| crystal | symmetry | method | remark | result |
|---|---|---|---|---|
| Fe11Ti5O24 | P1 | r2SCAN+U | - | magnetic moment 20.0 μB/formula unit |
| tetragonal Co3Ni2Si5 (cobalt nickel silicide) | P4/mmm | mBEEF | another spin order may be lower | magnetic moment 2.53 μB per formula unit |
| monoclinic YBiO4 (yttrium bismuth oxide) | P2/c | DFT (r2SCAN) | - | total magnetic moment 0.00 μB per formula unit |
| monoclinic intermetallic Fe2Ni3 | C2/m | DFT (PBEsol) | - | total magnetic moment 7.20 μB per formula unit |
| cubic Li3La3Sb4 (lithium lanthanum antimonide) | I-43d | DFT (r2SCAN) | - | magnetic moment per formula unit 0.00 μB |
| CsYNiF6 | Imma | DFT (r2SCAN) | - | net moment 0.00 μB/formula unit |
| monoclinic intermetallic SrIn4 | P21/c | DFT (r2SCAN) | - | magnetic moment per formula unit 0.00 μB |
| monoclinic MnOCl | P21/m | r2SCAN+rVV10 | - | magnetic moment per formula unit 0.00 μB |
| monoclinic KLi2AlF6 (potassium lithium aluminum fluoride) | C2/m | DFT (PBE) | - | total spin moment per formula unit 0.00 μB |
| MgVN2 | P2/c | DFT (r2SCAN) | - | total magnetic moment 0.00 μB per formula unit |
| orthorhombic GdPd2Ge2 (gadolinium palladium germanide) | Fmmm | hybrid DFT (HSE06) | another spin order may be lower | total magnetic moment 7.18 μB per formula unit |
| rhombohedral K2FeSe2O6 | R-3m | B3LYP | other calculations of this phase find no net moment | net magnetisation per formula unit 4.00 μB |